Computed values

Formula	Symmetry	Method	Result
Sb₂TiAlO₆	Pmm2	PET-OMat-S (machine-learned potential)	volume of the unit cell 127.0 Å³; number of atoms in the cell 10; volume per atom 12.70 Å³
Sm2Cd7	P-3m1	r²SCAN	volume of the unit cell (Z = 1) 209.9 Å³
RbSrSb	P4/nmm	PET-OMAD-S (machine-learned potential)	volume of the unit cell 265.2 Å³; number of formula units Z 2
BaN₄	P1̄	r²SCAN	volume of the unit cell 165.4 Å³; number of formula units Z 2; volume per atom 16.54 Å³
TaVAuC	P3̄m1	r²SCAN	volume of the unit cell 109.7 Å³; number of formula units Z 2
Zn₈S₇Se	P3m1	r²SCAN	volume of the unit cell 319.3 Å³; number of atoms in the cell 16
SiGeO₄	Pnc2	PBEsol	volume of the unit cell (12 atoms) 101.5 Å³
C₇H₅P	Pc	rVV10	volume of the unit cell (Z = 2) 306.9 Å³
BaGeAs₂	C2/c	HSE06+D3	volume of the unit cell 1726 Å³; number of atoms in the cell 64; volume per atom 26.97 Å³
LiTlTiF6	P312	SevenNet-0 (machine-learned potential)	volume of the unit cell (Z = 1) 151.7 Å³; volume per atom 16.86 Å³
Cr2TaNbO8	Amm2	PBE+U	volume of the unit cell 272.2 Å³; number of formula units Z 2; volume per atom 11.34 Å³
PdTl2Br6	Fm-3m	r²SCAN+SOC	volume of the unit cell (36 atoms) 1091 Å³
AgZnSn₂As₄	I4̄	r²SCAN	volume of the unit cell 417.0 Å³; number of atoms in the cell 16
Mo₃S₅Te	P3m1	optB88-vdW	volume of the unit cell 174.3 Å³; number of formula units Z 1
HfGe3	P-3m1	r²SCAN	volume of the unit cell (Z = 1) 77.52 Å³
Sc₅N₄	I4/m	r²SCAN	volume of the unit cell (Z = 2) 230.6 Å³
Ca₃Mg₂Cu₂As₄	P3̄m1	PBE0	volume of the unit cell 235.3 Å³; number of atoms in the cell 11; volume per atom 21.39 Å³
CaNbGe	I4/mmm	PET-MAD-S 1.6 (machine-learned potential)	volume of the unit cell 264.6 Å³; number of formula units Z 4
half-Heusler TiCoSn	-	MACE-MPA-0 (a learned potential that was trained on PBE), at its own relaxed structure and not DFT's	volume of the unit cell (Z = 4) 207.0 Å³; volume per atom 17.25 Å³
Be₂CdZnO₄	P3m1	r²SCAN+D3(BJ)-ATM	volume of the unit cell (8 atoms) 79.90 Å³
Pm₃₀SnN₃₀S	R3̄	HSEsol	volume of the unit cell (hexagonal axes, Z = 3) 3008 Å³
SnBiSbS4	I-4m2	PET-OMAD-S (machine-learned potential)	volume of the unit cell (Z = 2) 342.3 Å³
CdBe₃S₃Se	Pmm2	LDA	volume of the unit cell 133.4 Å³; number of atoms in the cell 8
HfZr₃O₈	P4̄m2	PBE	volume of the unit cell 137.0 Å³; number of formula units Z 1
K2NaPtGe4	Pmmn	r²SCAN+rVV10	volume of the unit cell 421.3 Å³; number of atoms in the cell 16
Ni₃CoO₄	Pm3̄m	r²SCAN+U	volume of the unit cell (Z = 1) 74.24 Å³
AsTaO₄	Cm	SevenNet-l3i5 (machine-learned potential)	volume of the unit cell 173.1 Å³; number of atoms in the cell 12; volume per atom 14.43 Å³
CaIrSi₃	I4mm	PBE	volume of the unit cell (Z = 2) 176.0 Å³
Ba₄ZrO₆	I4/mmm	r²SCAN	volume of the unit cell 414.9 Å³; number of formula units Z 2; volume per atom 18.86 Å³
Cd₃Zn₃S₂Se₄	P3m1	PBEsol	volume of the unit cell 288.4 Å³; number of formula units Z 1; volume per atom 24.03 Å³
TlCl	P63/mmc	r²SCAN+rVV10	volume of the unit cell 126.7 Å³; number of atoms in the cell 4
beta-V2N	P-31m	LDA	volume of the unit cell (9 atoms) 89.47 Å³; volume per atom 9.941 Å³